Simulation summary

triclinic VCuO₃ (P1̄), temperature: 600, bands: hse06, carriers: electrons, doping: 19 by AMSET without the carriers' screening of phonons (r2SCAN's bands fitted to HSE06's, with spin-orbit coupling) => n-type carrier mobility at 600 K computed with AMSET 1 cm²/Vs, electron mobility μe at 600 K along the second-highest-mobility axis (AMSET) 1 cm²/Vs, ratio of POP to total scattering rate for electrons in the pristine crystal at T = 600 K 96 %, Fröhlich scattering rate for electrons in the pristine material at 600 K 410.7 per ps, electron mobility at n = 10¹⁹ cm⁻³ and 600 K (AMSET) 1 cm²/Vs, electrical conductivity σ calculated with AMSET for 10¹⁹ cm⁻³ electron doping at 600 K 1 S/cm
orthorhombic Sr₂Ge by AMSET without the carriers' screening of phonons (r2SCAN's bands fitted to HSE06's, with spin-orbit coupling) => n-type carrier mobility at 600 K computed with AMSET 50 cm²/Vs, Seebeck coefficient calculated with AMSET at 600 K and an electron concentration of 10¹⁹ cm⁻³ -260 μV/K, electron mobility μe at 600 K along the second-highest-mobility axis (AMSET) 26 cm²/Vs, Fröhlich scattering rate for electrons in the pristine material at 600 K 108.4 per ps, ratio of POP to total scattering rate for electrons in the pristine crystal at T = 600 K 98 %, electrical conductivity σ calculated with AMSET for 10¹⁹ cm⁻³ electron doping at 600 K 73 S/cm
hexagonal K₃Sb (P6₃/mmc) by AMSET without the carriers' screening of phonons (r2SCAN's bands fitted to HSE06's, with spin-orbit coupling) => n-type carrier mobility at 600 K computed with AMSET 45 cm²/Vs, peak n-type thermoelectric power factor S²σ at 600 K from AMSET 2.5 μW/(cm K²), Seebeck coefficient calculated with AMSET at 600 K and an electron concentration of 10¹⁹ cm⁻³ -188 μV/K, peak n-type ZT at 600 K with an assumed lattice thermal conductivity 0.13, electron mobility μe at 600 K along the second-highest-mobility axis (AMSET) 40 cm²/Vs, Fröhlich scattering rate for electrons in the pristine material at 600 K 191.3 per ps